First-principles data

compound; space group; functional; remark; result
Sr2HfSnO6; Fm-3m; revPBE; -; "unit cell volume 571.0 Å³; number of atoms in the cell 40; volume per atom 14.28 Å³"
GeW₂; I4/mmm, #139; PET-OMAD-S (machine-learned potential); -; "cell volume V (Z = 2) 90.88 Å³; volume per atom 15.15 Å³"
InAl₃P₂As₂; R3m, #160; PET-MAD-S 1.6 (machine-learned potential); -; "cell volume V (hexagonal axes) 1103 Å³; number of formula units Z 6"
scandium oxide (Sc₂O₃); C2/m, #12; r2SCAN meta-GGA; -; "unit cell volume 240.5 Å³; number of formula units Z 4; volume per atom 12.03 Å³"
FeTe; P63/mmc; GGA-PBE; "not the ground state; doubtful"; "volume of the conventional unit cell 78.80 Å³; number of formula units Z 2; volume per atom 19.70 Å³"
sodium lanthanum hafnium oxide (NaLaHf₂O₆); Imm2, #44; SevenNet-0 (machine-learned potential); -; "volume of the conventional unit cell (Z = 2) 269.1 Å³; volume per atom 13.45 Å³"
Mo3WN4; P-6m2; HSE06 hybrid DFT; -; "cell volume V (8 atoms) 79.36 Å³; volume per atom 9.920 Å³"
Zr₄AlSiN₂; P6̄m2, #187; GGA-PBEsol; -; "unit cell volume 124.7 Å³; number of formula units Z 1"
intermetallic WPt₃; P6₃/mmc, #194; GGA-PBEsol; -; "cell volume V 120.6 Å³; number of atoms in the cell 8; volume per atom 15.07 Å³"
intermetallic TiTa₂Mn₃; P4/mmm, #123; GGA-PBEsol; -; unit cell volume (Z = 1) 81.00 Å³
Sr₂SnGeP₄; I4̄, #82; MACE-MPA-0 (machine-learned potential); -; "unit cell volume 415.5 Å³; number of formula units Z 2"
actinium uranium neptunium oxide (Ac₂UNpO₈); P1̄, #2; r2SCAN meta-GGA; -; "volume of the conventional unit cell 182.2 Å³; number of atoms in the cell 12"
Mo2Co3Si; P63/mmc; GGA-PBE; -; "unit cell volume 145.0 Å³; number of formula units Z 2"
Pb2Si3C3Sn2; R3m; GGA-PBE; -; "unit cell volume (hexagonal axes) 574.9 Å³; number of atoms in the cell 30; volume per atom 19.16 Å³"
lutetium hafnium oxide (Lu₂HfO₅); C2/c, #15; r2SCAN meta-GGA; -; cell volume (Z = 4) 433.6 Å³
Y₂Sc₄As₃Te₃; P1̄, #2; HSE06 hybrid DFT; -; "unit-cell volume 288.8 Å³; number of formula units Z 1"
rubidium potassium iodide (Rb₄KI₅); I4/mmm, #139; HSE06 hybrid DFT; -; "unit cell volume 1009 Å³; number of formula units Z 2"
LiMgPO₄; R3, #146; r2SCAN meta-GGA; -; "unit-cell volume (hexagonal axes, 126 atoms) 1478 Å³; volume per atom 11.73 Å³"
zinc tin oxide (ZnSnO₂); P4mm, #99; vdW-DF2; -; unit cell volume (4 atoms) 73.16 Å³
PbTi4O9; C2; HSE06 hybrid DFT; -; "unit cell volume 385.6 Å³; number of atoms in the cell 28"
sodium strontium arsenide (Na₂SrAs₂); I4/mmm, #139; r2SCAN meta-GGA; -; unit cell volume (10 atoms) 254.2 Å³
NaAlSSe; R3m, #160; DFT-LDA; -; "volume of the conventional unit cell (hexagonal axes) 292.7 Å³; number of atoms in the cell 12; volume per atom 24.39 Å³"
intermetallic LiCa₂Tl; Fm3̄m, #225; GGA-PBE; -; volume of the conventional unit cell (16 atoms) 462.6 Å³
SeOF₂; P2₁/m, #11; PBEsol+D3; doubtful: it relaxed to a cell whose proportions differ from the given one's by over 8%; unit-cell volume (8 atoms) 106.8 Å³